{"compound": "Ga5P3As2", "space_group": "R3m", "method": "GFN1-xTB (tight binding)", "conventional cell volume (hexagonal axes) [Å³]": 691.0, "number of formula units Z": 3, "volume per atom [Å³]": 23.03}
{"compound": "Ni3Si2", "space_group": "R-3m", "method": "r2SCAN+rVV10", "unit cell volume (hexagonal axes) [Å³]": 356.7, "number of atoms in the cell": 30, "volume per atom [Å³]": 11.89}
{"compound": "Hg3PI3", "space_group": "Pm", "method": "r2SCAN", "volume of the conventional unit cell [Å³]": 255.3, "number of atoms in the cell": 7}
{"compound": "ilmenite cadmium titanate", "space_group": "R-3", "method": "SevenNet-0 (machine-learned potential)", "unit cell volume (hexagonal axes, Z = 6) [Å³]": 368.5}